{"compound": "BaY2Si2O7F2", "space_group": "P-1, No. 2", "method": "DFT (r2SCAN)", "vibrational free energy (50 K) [meV/atom]": 74, "vibrational free energy (100 K) [meV/atom]": 73, "vibrational free energy (200 K) [meV/atom]": 63, "vibrational free energy (298 K) [meV/atom]": 47, "vibrational free energy (600 K) [meV/atom]": -37, "vibrational free energy (1000 K) [meV/atom]": -203}
{"compound": "Hf2Ir2Co2InZn", "space_group": "P-4m2, No. 115", "method": "DFT (PBEsol)", "formation energy [eV/atom]": -0.47}
{"compound": "ZrNiBN", "space_group": "P4/nmm, No. 129", "method": "DFT (r2SCAN)", "remark": "metallic, and in good metals electrons carry most of the heat", "bulk over shear modulus": 1.69, "longitudinal sound speed [km/s]": 8.00, "transverse sound speed [km/s]": 4.60, "mean sound speed [km/s]": 5.11, "Debye temperature [K]": 702, "minimum lattice thermal conductivity [W/(m K)]": 2.0}
{"compound": "NiFeTa4O12", "space_group": "Cmmm, No. 65", "method": "r²SCAN+U", "mean Bader charge (Ni) [e]": 1.40, "mean Bader charge (Fe) [e]": 1.54, "mean Bader charge (Ta) [e]": 3.06, "mean Bader charge (O) [e]": -1.27}
{"compound": "Mg2Pd5Bi", "space_group": "Pbam, No. 55", "method": "DFT (r2SCAN)", "absorption of a small sphere in water (400 to 700 nm) [μm²/μm³]": 19, "absorption of a small sphere in water (700 to 1350 nm) [μm²/μm³]": 4.4}
{"compound": "CaLa2Ag6", "space_group": "P6/mmm, No. 191", "method": "DFT (r2SCAN)", "reflectance (450 nm) [%]": 49, "reflectance (550 nm) [%]": 62, "reflectance (633 nm) [%]": 68, "reflectance (650 nm) [%]": 69}
{"compound": "Na2PdS2", "space_group": "Cmc2_1, No. 36", "method": "DFT (r2SCAN)", "remark": "signs depend on the cell's orientation", "electrons' part of the Pockels coefficient (r51) [pm/V]": -2.75, "electrons' part of the Pockels coefficient (r33) [pm/V]": -0.94, "electrons' part of the Pockels coefficient (r13) [pm/V]": -1.57, "electrons' part of the Pockels coefficient (r23) [pm/V]": 0.33, "electrons' part of the Pockels coefficient (r42) [pm/V]": 0.28}
{"compound": "SnSb2F8", "space_group": "C2/m", "method": "r²SCAN+rVV10", "field gradient Vzz (Sn) [×10²¹ V/m²]": -12.5, "field gradient's asymmetry (Sn)": 0.77, "field gradient Vzz (Sb) [×10²¹ V/m²]": -27.8, "field gradient's asymmetry (Sb)": 0.84, "quadrupole coupling size (Sb) [MHz]": 366, "highest NQR line (Sb) [MHz]": 99.2}
{"compound": "PdPt6Al", "space_group": "P4/mmm, No. 123", "method": "DFT (r2SCAN)", "calculated band gap with spin-orbit coupling [eV]": 0.00}
{"compound": "silver tetrabromomercurate", "space_group": "I-42m, No. 121", "method": "DFT (r2SCAN)", "lattice constant a [Å]": 6.085, "lattice constant c [Å]": 12.15}
{"compound": "Sc6PtAl2", "space_group": "P-62m, No. 189", "method": "DFT (r2SCAN)", "density [g/cm³]": 4.426, "mean distance to the nearest neighbour [Å]": 2.887, "lattice constant a [Å]": 8.028, "lattice constant c [Å]": 3.488, "mean distance from the Sc site to its first shell of neighbours [Å]": 3.202}
{"compound": "K2FeF5", "space_group": "Pnma", "method": "r²SCAN+U", "highest phonon frequency [cm-1]": 578, "highest longitudinal phonon frequency at gamma [cm-1]": 578, "mean phonon frequency [cm-1]": 230, "Debye temperature of the mean phonon frequency [K]": 440, "widest phonon gap [cm-1]": 78, "zero point energy [meV/atom]": 42.7}
{"compound": "BaZrV2O8", "space_group": "P-3m1", "method": "BEEF-vdW", "electron effective mass [m_e]": 1.20}
{"compound": "HfZrSb", "space_group": "P4/nmm, No. 129", "method": "DFT (r2SCAN)", "calculated band gap [eV]": 0.00}
{"compound": "spinel tin(IV) nitride", "system": "n-type carriers", "method": "r²SCAN + spin-orbit coupling", "remark": "The undoped crystal's own electrons and holes change the coefficient by 10 μV/K or more up to 10¹⁸ per cm³ at 900 K, and the second set's often at heavier doping and lower temperature too. Those values hang on the gap, and on giving electrons and holes the same relaxation time. r2SCAN usually makes a gap too narrow. HSE06 gives these bands a gap of 1.64 eV", "Seebeck coefficient at 300 K (doping 1e+18 per cm³) [μV/K]": -225, "Seebeck coefficient at 300 K (doping 1e+19 per cm³) [μV/K]": -77}
{"compound": "KSrI2Br", "space_group": "Cmcm", "method": "r²SCAN+rVV10", "hole mass (along c) [m_e]": 1.3, "hole mass (along b) [m_e]": 2.2, "hole mass (along a) [m_e]": 3.0}
{"compound": "scheelite strontium tungstate", "system": "n-type carriers", "method": "PBEsol on HSE06 bands + spin-orbit coupling", "remark": "The conductivity mass isn't shown to be converged with the carriers' mesh of wavevectors; Along at least one direction, the mobility isn't converged; The power factor isn't converged with the carriers' mesh of wavevectors; At their thermal speed the carriers would travel less than 0.5 nm between collisions, so transport in bands, which the calculation assumes, doesn't hold", "drift mobility at 300 K [cm²/(V s)]": 2.4, "weighted mobility at 300 K [cm²/(V s)]": 17, "diffusion coefficient at 300 K [cm²/s]": 0.062, "momentum relaxation time at 300 K [fs]": 4.6, "conductivity mass at 300 K [m_e]": 3.4, "density of states mass of all valleys at 300 K [m_e]": 3.7}
{"compound": "Nb2CrMn3", "space_group": "R-3m, No. 166", "method": "DFT (r2SCAN)", "quadrupole coupling size (Cr) [MHz]": 6.08, "highest NQR line (Cr) [MHz]": 3.04, "field gradient Vzz (Mn) [×10²¹ V/m²]": -2.70, "field gradient's asymmetry (Mn)": 0.18, "quadrupole coupling size (Mn) [MHz]": 21.6, "highest NQR line (Mn) [MHz]": 6.43}
{"compound": "Ca4PtCu3", "space_group": "Pmm2, No. 25", "method": "DFT (r2SCAN)", "shear modulus [GPa]": 23.5, "Young's modulus [GPa]": 60.3, "Poisson ratio": 0.28, "density [g/cm³]": 4.84, "hydrostatic bulk modulus [GPa]": 45.7, "universal anisotropy index": 0.16}
{"compound": "Na2SrSnCl6", "space_group": "R3, No. 146", "system": "substitutional Ca impurity at the Na site (site 1 of 2), 1-in-8 replacement", "method": "r²SCAN+rVV10", "net spin moment of the cell [μB]": 1, "largest spin moment on one atom [μB]": 0.118}
{"compound": "Sr3GeO5", "space_group": "P4/ncc, No. 130", "method": "r²SCAN0, of the electrons alone, at long wavelengths", "birefringence": 0.018, "refractive index": 1.750}
{"compound": "mercury(I) tellurite", "space_group": "Pma2, No. 28", "method": "r²SCAN+rVV10", "calculated least direct gap with spin-orbit coupling [eV]": 2.53}
{"compound": "ErScO2Te", "space_group": "P2_1/m, No. 11", "method": "r²SCAN shifted to the HSE06 gap", "remark": "4f levels left out", "calculated onset above band gap [eV]": 1.10, "onset of direct absorption at 10 per μm [eV]": 3.82, "direct absorption at 589 nm [per μm]": 0.00, "efficiency of an ideal solar cell 0.5 μm thick by direct absorption [%]": 2.0}
{"compound": "NdMg2(111) on a CoSn(0001) substrate", "method": "r²SCAN+rVV10", "work of separation [J/m²]": 2.92, "shortest distance across [Å]": 2.38, "contact potential [eV]": -1.46}
{"compound": "(11-1)-oriented CaNbF7 surface", "space_group": "P2_1/m, No. 11", "system": "F-terminated, with 3 F beneath, from the bulk band edges", "method": "DFT (r2SCAN)", "surface electron affinity [eV]": 4.69}
{"compound": "Ta6O13(TeO3)2", "space_group": "P6_3/m, No. 176", "system": "Ta-on-Te antisite", "method": "r²SCAN+rVV10 with HSE06 band edges", "remark": "further charges may be stable", "transition level above valence band (+1/0) [eV]": 4.10, "transition level below conduction band (+1/0) [eV]": 0.24}
{"compound": "spodiosite-type Ca2CrO4Cl", "method": "r²SCAN+U", "bulk over shear modulus": 1.64, "longitudinal sound speed [km/s]": 6.03, "transverse sound speed [km/s]": 3.50, "mean sound speed [km/s]": 3.88, "Debye temperature [K]": 467, "minimum lattice thermal conductivity [W/(m K)]": 1.2}
{"compound": "KCrGeSe3", "space_group": "P2_1/m, No. 11", "method": "r²SCAN+rVV10", "volume [Å³/atom]": 25.0}
{"compound": "Sc2NbRu5Si2", "space_group": "P4/mbm, No. 127", "method": "DFT (r2SCAN)", "formation energy [eV/atom]": -0.73}
{"compound": "NaAgIrF6", "space_group": "P-31c", "method": "DFT (r2SCAN)", "site moments (Ag) [μB]": 0.04, "site moments (Ir) [μB]": 0.49}
{"compound": "MoIr on GaN(000-1)", "method": "r²SCAN with HSE06 band edges", "remark": "this method failed its lab check", "electron barrier [eV]": 0.61, "hole barrier [eV]": 2.54}
{"compound": "Y3PdIn5", "space_group": "P-62m, No. 189", "system": "-1.5% axial strain in the [1-100] direction", "method": "r²SCAN+SOC", "volume [Å³/atom]": 23.8}